{"formula": "cubic FeMo4S8", "sg": "F-43m", "xc": "PET-OMat-S (machine-learned potential)", "cell volume V (52 atoms) [Å³]": 937.1, "volume per atom [Å³]": 18.02}
{"formula": "cubic AuMnSi", "sg": "F-43m", "xc": "PET-OMat-S (machine-learned potential)", "cell volume V (12 atoms) [Å³]": 216.9}
{"formula": "rhombohedral AlGa3InN5", "sg": "R3m", "xc": "HSE", "cell volume V (hexagonal axes) [Å³]": 358.7, "number of formula units Z": 3, "volume per atom [Å³]": 11.96}
{"formula": "tetragonal Cd4HgS5", "sg": "I-4m2", "xc": "GGA-PBEsol", "cell volume V [Å³]": 496.6, "number of formula units Z": 2, "volume per atom [Å³]": 24.83}